Computed values

DFT (LDA) predicts that Si1 Ti1 [No. 65] has a unit cell volume (Z = 2) of 55.12 Å³.
rigid-ion Morse (force field) gives O4 Sn1 Zr1 [No. 119] (remark: doubtful: it relaxed to a cell whose proportions differ from the given one's by over 8%) a unit cell volume (Z = 2) of 165.3 Å³.
PET-OMat-S (machine-learned potential) gives Hg1 Mg1 S2 [No. 115] a unit cell volume of 99.66 Å³ and a number of formula units Z of 1.
DFT-r2SCAN gives Ge1 O4 Si1 [No. 5] a unit cell volume of 399.2 Å³, a number of formula units Z of 4 and a volume per atom of 16.63 Å³.